First-principles data

formula	space group	system	method	result	measured
Ag2CdSiTe4	I-42m	(001) surface	r²SCAN+rVV10	surface IP 5.14 eV	-
CsAgTeS3	P21/c	-	HSE06	computed band-gap energy 2.79 eV	CsAgTeS3 (β-KAgTeS3 type): band gap 2.4 eV
Co-Cu-Al compound CoCuAl2	P4/mmm, No. 123	-	r2SCAN	basal-plane ρλ 7.834 10⁻¹⁶ Ω m²; ρλ figure of merit for c-axis transport 13.69 10⁻¹⁶ Ω m²	-
B1 cadmium(II) sulfide(311) surface	-	-	r2SCAN	specific surface energy 0.51 J/m2	-
Ba-Zn-In compound Ba6ZnIn5	Cmmm, No. 65	-	r2SCAN	plasma frequency 3.43 eV; vF,rms 4.82 ×10⁵ m/s; product of resistivity and mean free path 22.9 ×10⁻¹⁶ Ω m²; lowest free-carrier plasma energy 3.27 eV; maximum plasma frequency 3.55 eV; resistivity–mean free path product along the best axis 20.7 ×10⁻¹⁶ Ω m²	-
Y-Mn-Ni-Ga compound Y2MnNi3Ga4	P-4m2, No. 115	-	r2SCAN	DOS(EF) 0.61 per eV per atom	-
MgCdGe2P4	I-4, No. 82	-	r2SCAN	lattice parameter a 5.759 Å; cell parameter along the c axis 10.73 Å; crystallographic density Dx 3.788 g/cm³; mean distance to the closest neighbouring atom 2.388 Å	-
rubidium lithium cobalt hydride (Rb2LiCoH6)	P-3m1, No. 164	temp. 300 K	r2SCAN	cubic-to-harmonic force ratio in percent at classical thermal displacements 20	-
Y-Mg-Ag compound Y2Mg3Ag2	C2/m, No. 12	-	r2SCAN	plasma frequency 3.99 eV; vF,rms 4.82 ×10⁵ m/s; product of resistivity and mean free path 16.5 ×10⁻¹⁶ Ω m²; lowest free-carrier plasma energy 2.86 eV; maximum plasma frequency 5.04 eV; resistivity–mean free path product along the best axis 11.8 ×10⁻¹⁶ Ω m²	-
lanthanum titanium oxide (LaTi2O6)	I-42m, No. 121	-	LDA	N(E) within ~0.4 eV of EF 0.510 states/eV per atom	-
barium copper cobalt nitride (Ba2CuCoN2)	Pbcm, No. 57	-	r2SCAN	formation energy per atom -0.49 eV per atom	-
Ag-Sn compound AgSn2	I4/mcm, No. 140	-	r2SCAN	interband ε2 at 0.5 eV 109; interband ε2 at 0.75 eV 106; interband ε2 at 1 eV 63; interband ε2 at 1.25 eV 39; interband ε2 at 1.5 eV 34; interband ε2 at 2 eV 25	-
YSc2MgPt4	R-3m	-	r2SCAN	yttrium electric field gradient (Vzz) -2.07 ×10²¹ V/m²; EFG asymmetry (Y) 0.00; scandium electric field gradient (Vzz) 2.98 ×10²¹ V/m²; EFG asymmetry (Sc) 0.00; magnitude of CQ(Sc) 15.8 MHz; highest pure quadrupole resonance frequency of scandium 3.39 MHz	-
lithium silver zirconium fluoride (LiAgZrF6)	P-31c, No. 163	-	r2SCAN	formation energy per atom -3.19 eV per atom	-
Ca4N2ClI	P-6m2, No. 187	at 4 GPa	PBEsol	lowest Γ-point phonon frequency excluding acoustic modes (imaginary reported as negative) 74.47 cm⁻¹	-
gold tin antimonide (Au3SnSb)	P2_1/m, No. 11	-	r²SCAN+rVV10	number of electrons in occupied 5s states per Sb atom 1.8; centroid of the occupied Sb 5s PDOS (EF = 0) -9.44 eV; number of electrons in occupied 5p states per Sb atom 3.5; centroid of the occupied Sb 5p PDOS (EF = 0) -3.21 eV	-
W-Ni-Zn compound WNi14Zn	P4/mmm, No. 123	-	r2SCAN	μ_0M_s 0.44 T; spin polarization ratio at the Fermi level -74 %	-
tantalum vanadium silicide (Ta2V3Si)	P6_3/mmc, No. 194	-	r²SCAN, with independent particles	extinction coefficient k of the film at 193 nm 2.52; thin-film refractive index (n) at λ = 193 nm 1.46	-
barium gallium uranium chloride (BaGa2UCl8)	Pmmm, No. 47	-	r²SCAN+rVV10	Nv at 300 K 3e+19 per cm³; separation of the two highest valence bands in the VBM spin channel 0.30 eV; depth of the opposite-spin valence-band top below the VBM 0.25 eV	-
yttrium indium gallium nitride (Y2In3Ga3N8)	P3m1, No. 156	-	HSE06	computed band-gap energy 1.58 eV	-
Ni-Ir-Ga compound Ni2IrGa3	P-3m1, No. 164	-	r2SCAN	formation energy per atom -0.35 eV per atom	-
Al8PAs5Sb2	R3m	-	PBEsol	lowest Γ-point phonon frequency excluding acoustic modes (imaginary reported as negative) 32.19 cm⁻¹	-
diamond cubic silicon	Fd-3m, No. 227	Bi_Si–S_Si	HSE06	complex binding energy (positive means attraction) for Fermi energy at the valence band edge -0.09 eV; complex binding energy (positive means attraction) for Fermi energy at mid-gap 1.02 eV; complex binding energy (positive means attraction) for Fermi energy at the conduction band edge 1.41 eV; complex binding energy (positive means attraction) for neutral defects 1.41 eV	-
LiNbO3-type lithium tantalate	-	Li_Ta	r²SCAN with HSE06 band edges	ZPL position for electron capture by a center of charge 0 3.17 eV; classical barrier for electron capture by multiphonon emission at a center of charge 0 0.00 eV	-